Computed values

C1 In4 in P-43m was studied in DFT-r2SCAN, where its total magnetic moment equals 0.00 μB per formula unit.